Simulation summary

Compound & Symmetry & Theory & Remark & Volume of the conventional unit cell (Z = 4) [Å³] & Volume per atom [Å³] \\
\hline
AsNiO$_{3}$ & No. 62 & GGA-PBEsol & not the ground state; doubtful & 198.3 & 9.913 \\